{"formula": "La2Ti3O9", "sg": "C2/m, no. 12", "xc": "r²SCAN+rVV10", "unit-cell volume (Z = 4) [Å³]": 695.0}
{"formula": "Ni5ZnB2", "sg": "Immm", "xc": "DFT-r2SCAN", "unit-cell volume (Z = 2) [Å³]": 159.2}
{"formula": "thallium(I) phosphate", "sg": "P-3, no. 147", "xc": "r²SCAN+rVV10", "unit-cell volume (16 atoms) [Å³]": 301.0}
{"formula": "Bi4SnS7", "sg": "P-3m1, no. 164", "xc": "r²SCAN+rVV10", "unit-cell volume [Å³]": 310.0, "number of formula units Z": 1}
{"formula": "WTiCo8Al2", "sg": "P3m1, no. 156", "xc": "EAM (force field)", "unit-cell volume [Å³]": 157.9, "number of atoms in the cell": 12}
{"formula": "LaNbO4", "sg": "P-4m2", "xc": "DFT-PBE", "unit-cell volume [Å³]": 76.91, "number of formula units Z": 1, "volume per atom [Å³]": 12.82}
{"formula": "GdOCl", "sg": "P4/nmm", "xc": "DFT-r2SCAN", "unit-cell volume (Z = 2) [Å³]": 104.5, "volume per atom [Å³]": 17.41}
{"formula": "NdNiCuSi2", "sg": "I-4m2, no. 119", "xc": "DFT-r2SCAN", "unit-cell volume (10 atoms) [Å³]": 159.6}
{"formula": "SrTe2", "sg": "C2/c, no. 15", "xc": "DFT-HSE06", "unit-cell volume (Z = 4) [Å³]": 441.5, "volume per atom [Å³]": 36.79}
{"formula": "Mg4Pd4Si3", "sg": "C2/c", "xc": "DFT-r2SCAN", "unit-cell volume [Å³]": 729.1, "number of atoms in the cell": 44, "volume per atom [Å³]": 16.57}
{"formula": "AgAlTe2", "sg": "P3m1", "xc": "MACE-MPA-0+D3(BJ) (machine-learned potential)", "unit-cell volume (Z = 1) [Å³]": 105.4, "volume per atom [Å³]": 26.34}
{"formula": "Na2PbBiCl8", "sg": "P2/m", "xc": "r²SCAN+rVV10", "unit-cell volume (12 atoms) [Å³]": 331.3}